{"formula": "Mg2PdIn2", "sg": "I4/mmm", "xc": "r2SCAN", "E above hull [meV/atom]": 58, "atomization energy per atom [eV/atom]": 2.80, "electronic density of states at the Fermi level N(EF) [per eV per atom]": 0.42, "bare Sommerfeld coefficient [mJ/(mol K²)]": 4.90, "mass density [g/cm³]": 6.19}
{"formula": "BaZnF5", "sg": "Immm", "xc": "r2SCAN", "E above hull [meV/atom]": 113, "atomization energy per atom [eV/atom]": 3.97, "electronic density of states at the Fermi level N(EF) [per eV per atom]": 0.32, "bare Sommerfeld coefficient [mJ/(mol K²)]": 5.32, "mass density [g/cm³]": 3.95}
{"formula": "Ba5Ir2", "sg": "C2/c", "xc": "r2SCAN", "E above hull [meV/atom]": 70, "atomization energy per atom [eV/atom]": 3.66, "electronic density of states at the Fermi level N(EF) [per eV per atom]": 0.61, "bare Sommerfeld coefficient [mJ/(mol K²)]": 10.08, "mass density [g/cm³]": 6.67, "formation energy per atom including spin-orbit coupling [eV/atom]": -0.142}
{"formula": "Mo2Rh4Pt3", "sg": "C2/m", "xc": "r2SCAN", "E above hull [meV/atom]": 63, "atomization energy per atom [eV/atom]": 5.78, "electronic density of states at the Fermi level N(EF) [per eV per atom]": 1.01, "bare Sommerfeld coefficient [mJ/(mol K²)]": 21.42, "mass density [g/cm³]": 15.04, "formation energy per atom including spin-orbit coupling [eV/atom]": -0.217}
{"formula": "LaScNi2", "sg": "Amm2", "xc": "r2SCAN", "E above hull [meV/atom]": 80, "atomization energy per atom [eV/atom]": 4.62, "electronic density of states at the Fermi level N(EF) [per eV per atom]": 0.68, "bare Sommerfeld coefficient [mJ/(mol K²)]": 6.40, "mass density [g/cm³]": 6.46}
{"formula": "LaNiSb", "sg": "P-6m2", "xc": "r2SCAN", "E above hull [meV/atom]": 69, "atomization energy per atom [eV/atom]": 4.66, "electronic density of states at the Fermi level N(EF) [per eV per atom]": 0.55, "bare Sommerfeld coefficient [mJ/(mol K²)]": 3.87, "mass density [g/cm³]": 7.40, "formation energy per atom including spin-orbit coupling [eV/atom]": -0.954}
{"formula": "Ta6Nb3Au", "sg": "P21/m", "xc": "r2SCAN", "E above hull [meV/atom]": 25, "atomization energy per atom [eV/atom]": 7.09, "electronic density of states at the Fermi level N(EF) [per eV per atom]": 0.85, "bare Sommerfeld coefficient [mJ/(mol K²)]": 20.1, "mass density [g/cm³]": 14.5, "formation energy per atom including spin-orbit coupling [eV/atom]": -0.054}
{"formula": "Au7Sn2Ge2", "sg": "C2/m", "xc": "r2SCAN", "E above hull [meV/atom]": 108, "atomization energy per atom [eV/atom]": 3.42, "electronic density of states at the Fermi level N(EF) [per eV per atom]": 0.37, "bare Sommerfeld coefficient [mJ/(mol K²)]": 9.7, "mass density [g/cm³]": 12.92, "formation energy per atom including spin-orbit coupling [eV/atom]": 0.060}
{"formula": "VRhIr", "sg": "Cmcm", "xc": "r2SCAN", "E above hull [meV/atom]": 79, "atomization energy per atom [eV/atom]": 6.18, "electronic density of states at the Fermi level N(EF) [per eV per atom]": 0.97, "bare Sommerfeld coefficient [mJ/(mol K²)]": 6.84, "mass density [g/cm³]": 14.07, "formation energy per atom including spin-orbit coupling [eV/atom]": -0.439}
{"formula": "Y3Ni2Ge7", "sg": "Cmmm", "xc": "r2SCAN", "E above hull [meV/atom]": 42, "atomization energy per atom [eV/atom]": 4.70, "electronic density of states at the Fermi level N(EF) [per eV per atom]": 0.29, "bare Sommerfeld coefficient [mJ/(mol K²)]": 8.2, "mass density [g/cm³]": 6.75}
{"formula": "W5Mo6Al", "sg": "Immm", "xc": "r2SCAN", "E above hull [meV/atom]": 68, "atomization energy per atom [eV/atom]": 6.46, "electronic density of states at the Fermi level N(EF) [per eV per atom]": 0.65, "bare Sommerfeld coefficient [mJ/(mol K²)]": 18.4, "mass density [g/cm³]": 13.46, "formation energy per atom including spin-orbit coupling [eV/atom]": -0.014}
{"formula": "Ba8Ag2Zn", "sg": "C2/m", "xc": "r2SCAN", "E above hull [meV/atom]": 47, "atomization energy per atom [eV/atom]": 2.23, "electronic density of states at the Fermi level N(EF) [per eV per atom]": 0.84, "bare Sommerfeld coefficient [mJ/(mol K²)]": 21.7, "mass density [g/cm³]": 4.56}
{"formula": "TiNiPdZn", "sg": "I-4m2", "xc": "r2SCAN", "E above hull [meV/atom]": 29, "atomization energy per atom [eV/atom]": 4.22, "electronic density of states at the Fermi level N(EF) [per eV per atom]": 0.27, "bare Sommerfeld coefficient [mJ/(mol K²)]": 2.56, "mass density [g/cm³]": 8.61}
{"formula": "Hf4TiIn3", "sg": "P4/mmm", "xc": "r2SCAN", "E above hull [meV/atom]": 43, "atomization energy per atom [eV/atom]": 4.86, "electronic density of states at the Fermi level N(EF) [per eV per atom]": 0.90, "bare Sommerfeld coefficient [mJ/(mol K²)]": 16.96, "mass density [g/cm³]": 10.9, "formation energy per atom including spin-orbit coupling [eV/atom]": -0.195}
{"formula": "TiCoPtGa", "sg": "F-43m", "xc": "r2SCAN", "E above hull [meV/atom]": 0.0, "atomization energy per atom [eV/atom]": 5.21, "electronic density of states at the Fermi level N(EF) [per eV per atom]": 0.18, "bare Sommerfeld coefficient [mJ/(mol K²)]": 1.68, "mass density [g/cm³]": 11.03, "formation energy per atom including spin-orbit coupling [eV/atom]": -0.718}
{"formula": "Ni2ZnSi", "sg": "P4/mmm", "xc": "r2SCAN", "E above hull [meV/atom]": 34, "atomization energy per atom [eV/atom]": 4.26, "electronic density of states at the Fermi level N(EF) [per eV per atom]": 0.36, "bare Sommerfeld coefficient [mJ/(mol K²)]": 3.36, "mass density [g/cm³]": 7.77}